formula  space group  theory  result
magnesium titanate  P-1  r2SCAN  volume of the conventional unit cell 141.9 Å³; number of formula units Z 2
Li2CaBeN2  P21/c  r²SCANh  volume of the conventional unit cell (12 atoms) 149.5 Å³
RhAg  P-3m1  vdW-DF3-opt1  volume of the conventional unit cell (4 atoms) 60.73 Å³
Al3TiN4  Pmn21  r²SCANh  volume of the conventional unit cell 174.9 Å³; number of atoms in the cell 16